crystal	symmetry	method	remark	excess enthalpy over a mechanical mixture of I4/mmm Sr4Bi2S and I4/mmm Ba4Bi2S [meV atom⁻¹]
BaSr3Bi2S	I4mm	r²SCAN	doubtful: the cell and its end members may not have kept one structure	-39.79